With DFT (r2SCAN), we obtain for V3Sr5O13 in P63/m a volume V at room temperature of 15.75 Å³/atom, a theoretical density at a temperature of 300 K of 4.01 g/cm3, a static-lattice bulk modulus of 73 GPa, an inverse compressibility at 0 K of 71 GPa, an inverse compressibility at room temperature of 68 GPa and a heat capacity at constant pressure (T = 300 K) of 414 J/(mol K). Calculations on GaRuMnTa in F-43m with PBEsol+DMFT yield a Sommerfeld coefficient of 19.708 mJ/(mol K²). Calculations on ditantalum nitride (Ta2N) in P-31m with r²SCAN, quasi-harmonic to first order, at constant pressure, with the electrons' part, if any yield a constant-pressure heat capacity Cp at room temperature computed with the r2SCAN functional of 62.4 J/(mol K). Experiment gives Ta2N (P63/mmc) a heat capacity of 67.8 J/(mol K) (300 K, bulk material). With r²SCAN+rVV10, quasi-harmonic to first order, at constant pressure, with the electrons' part, if any, we obtain for Ga2V3N in P4132 a constant-pressure heat capacity Cp at room temperature computed with the r2SCAN functional of 131.4 J/(mol K). Calculations on Ba6TeSe5 in C2/m with r²SCAN+rVV10 yield a vibrational contribution to the entropy at 50 K of 97 J/(mol K), a vibrational contribution to the entropy at 100 K of 247 J/(mol K), a vibrational contribution to the entropy at 200 K of 437 J/(mol K), a vibrational contribution to the entropy at 298 K of 553 J/(mol K), a vibrational contribution to the entropy at 600 K of 761 J/(mol K) and a vibrational contribution to the entropy at 1000 K of 913 J/(mol K). With r²SCAN+rVV10, we obtain for TiBa4P4 in P-43n a CV at 50 K of 89.1 J/(mol K), a CV at 100 K of 152.1 J/(mol K), a CV at 200 K of 197.1 J/(mol K), a CV at 298 K of 210.6 J/(mol K), a CV at 600 K of 220.5 J/(mol K) and a CV at 1000 K of 223.2 J/(mol K). Calculations on Mg4PdAu5 in C2/m with DFT (r2SCAN) yield an E_above_hull of 30 meV/atom, a cohesion energy of 3.36 eV atom⁻¹, a DOS at the Fermi level of 0.29 per eV per atom, a γ_band of 6.9 mJ/(mol K²), a ρ of 11.58 g/cm3 and a formation enthalpy with spin-orbit coupling of -0.558 eV atom⁻¹. With DFT (r2SCAN), we obtain for BiRh8Y3 in R3m an E_above_hull of 29 meV/atom, a cohesion energy of 5.44 eV atom⁻¹, a DOS at the Fermi level of 0.49 per eV per atom, a γ_band of 13.8 mJ/(mol K²), a ρ of 10.22 g/cm3 and a formation enthalpy with spin-orbit coupling of -0.571 eV atom⁻¹. With r²SCAN+rVV10, harmonic, at constant volume, we obtain for Rb2TeS4 in C2/m a lattice specific heat at 298 K in the harmonic approximation (r2SCAN) of 163.8 J/(mol K). Calculations on NbTaHfC3 in P3m1 (-1.2% biaxial strain in the (11-20) plane) with PBEsol+DMFT yield a Sommerfeld coefficient of 4.002 mJ/(mol K²). With harmonic phonons (r²SCAN+U, with PBEsol+U's Born charges), we obtain for Gd2Mn2O7 in Fd-3m an ω_upper/ω_lower of the lowest-lying phonon gap (r2SCAN+U, 1 if none) of 1.02, an E_ZPE (r²SCAN+U) of 67.8 meV/atom, a lattice vibrational entropy at 298 K from r²SCAN+U harmonic phonons of 202 J/(mol K) and a vibrational heat capacity Cv at 298 K from r2SCAN+U harmonic phonons of 208 J/(mol K). With DFT (r2SCAN), we obtain for Al3GaBa4 in Pmm2 an E_above_hull of 63 meV/atom, a cohesion energy of 2.98 eV atom⁻¹, a DOS at the Fermi level of 0.80 per eV per atom, a γ_band of 15.04 mJ/(mol K²) and a ρ of 3.90 g/cm3. Calculations on Ga3ZnPd4Ba2 in P-4m2 with DFT (r2SCAN) yield an E_above_hull of 29 meV/atom, a cohesion energy of 3.72 eV atom⁻¹, a DOS at the Fermi level of 0.50 per eV per atom, a γ_band of 11.9 mJ/(mol K²) and a ρ of 7.64 g/cm3. Calculations on the (110) surface of Ti2WAl in P4/mmm (4.6 Å film) with PBEsol+DMFT yield a Sommerfeld coefficient of 13.192 mJ/(mol K²). With DFT (r2SCAN), we obtain for CoLa2PN in P21/m an E_above_hull of 140 meV/atom, a cohesion energy of 5.35 eV atom⁻¹, a DOS at the Fermi level of 0.37 per eV per atom, a γ_band of 4.35 mJ/(mol K²) and a ρ of 6.46 g/cm3. With DFT (r2SCAN), we obtain for corundum-type Ta2Mg4O9 a vibrational contribution to the entropy at 50 K of 10 J/(mol K), a vibrational contribution to the entropy at 100 K of 46 J/(mol K), a vibrational contribution to the entropy at 200 K of 148 J/(mol K), a vibrational contribution to the entropy at 298 K of 246 J/(mol K), a vibrational contribution to the entropy at 600 K of 465 J/(mol K) and a vibrational contribution to the entropy at 1000 K of 646 J/(mol K). With DFT (r2SCAN), we obtain for IrRhSr6Ba2 in Fm-3m an E_above_hull of 75 meV/atom, a cohesion energy of 2.86 eV atom⁻¹, a DOS at the Fermi level of 0.52 per eV per atom, a γ_band of 12.2 mJ/(mol K²), a ρ of 4.14 g/cm3 and a formation enthalpy with spin-orbit coupling of -0.103 eV atom⁻¹. Calculations on PtNi2Te3Se2S in P1 with PBEsol+DMFT yield a Sommerfeld coefficient of 9.495 mJ/(mol K²). With r²SCAN+U, we obtain for Fe2Co6Ca3Sr5O24 in P1 an E_above_hull of 76 meV/atom, a DOS at the Fermi level of 0.10 per eV per atom, a γ_band of 10.0 mJ/(mol K²) and a ρ of 5.23 g/cm3. With DFT (r2SCAN), we obtain for Fe8MnNb3 in R3m an E_above_hull of 4 meV/atom, a cohesion energy of 5.04 eV atom⁻¹, a DOS at the Fermi level of 0.73 per eV per atom, a γ_band of 20.8 mJ/(mol K²) and a ρ of 8.06 g/cm3. Calculations on a (100)-oriented Ni2CaSiAs surface in I4mm (6.0 Å film) with PBEsol+DMFT yield a Sommerfeld coefficient of 8.560 mJ/(mol K²). With DFT (r2SCAN), we obtain for CuLa3O2S3 in Pnma a CV at 50 K of 54.0 J/(mol K), a CV at 100 K of 121.5 J/(mol K), a CV at 200 K of 182.7 J/(mol K), a CV at 298 K of 202.5 J/(mol K), a CV at 600 K of 218.7 J/(mol K) and a CV at 1000 K of 222.3 J/(mol K). With DFT (r2SCAN), we obtain for AlZn2Mo in P4/mmm an E_above_hull of 75 meV/atom, a cohesion energy of 3.16 eV atom⁻¹, a DOS at the Fermi level of 0.49 per eV per atom, a γ_band of 4.60 mJ/(mol K²) and a ρ of 7.39 g/cm3. With DFT (r2SCAN), we obtain for IrZrSc in Pnma an E_above_hull of 0.0 meV/atom, a cohesion energy of 6.45 eV atom⁻¹, a DOS at the Fermi level of 0.89 per eV per atom, a γ_band of 6.30 mJ/(mol K²), a ρ of 8.93 g/cm3 and a formation enthalpy with spin-orbit coupling of -0.837 eV atom⁻¹. Calculations on Ru9WV2 in R3m with DFT (r2SCAN) yield an E_above_hull of 67 meV/atom, a cohesion energy of 6.25 eV atom⁻¹, a DOS at the Fermi level of 1.06 per eV per atom, a γ_band of 29.9 mJ/(mol K²), a ρ of 12.1 g/cm3 and a formation enthalpy with spin-orbit coupling of -0.085 eV atom⁻¹. With DFT (r2SCAN), we obtain for Ni6FeMo in P4/mmm an E_above_hull of 74 meV/atom, a cohesion energy of 4.79 eV atom⁻¹, a DOS at the Fermi level of 0.73 per eV per atom, a γ_band of 13.76 mJ/(mol K²) and a ρ of 9.30 g/cm3. With PBEsol+DMFT, we obtain for Al4NiRu3 in Cmmm a Sommerfeld coefficient of 9.000 mJ/(mol K²). With DFT (r2SCAN), we obtain for InZnAu4Cu2 in R-3m an E_above_hull of 33 meV/atom, a cohesion energy of 3.30 eV atom⁻¹, a DOS at the Fermi level of 0.27 per eV per atom, a γ_band of 5.04 mJ/(mol K²), a ρ of 14.2 g/cm3 and a formation enthalpy with spin-orbit coupling of -0.132 eV atom⁻¹. With PBEsol+DMFT, we obtain for TiFe4Au in F-43m a Sommerfeld coefficient of 184.92 mJ/(mol K²). Calculations on Zn16CoLa2 in R3m with DFT (r2SCAN) yield an E_above_hull of 32 meV/atom, a cohesion energy of 2.16 eV atom⁻¹, a DOS at the Fermi level of 0.35 per eV per atom, a γ_band of 15.8 mJ/(mol K²) and a ρ of 7.48 g/cm3. Calculations on PdUAs2 in P4/nmm with DFT (r2SCAN) yield an E_above_hull of 0.0 meV/atom, a cohesion energy of 4.63 eV atom⁻¹, a DOS at the Fermi level of 0.43 per eV per atom, a γ_band of 4.00 mJ/(mol K²), a ρ of 10.6 g/cm3 and a formation enthalpy with spin-orbit coupling of -0.817 eV atom⁻¹. Calculations on V3K5Br12 in P-62m with r²SCAN+U+rVV10 yield an E_above_hull of 8 meV/atom, a DOS at the Fermi level of 0.41 per eV per atom, a γ_band of 19.2 mJ/(mol K²) and a ρ of 3.66 g/cm3.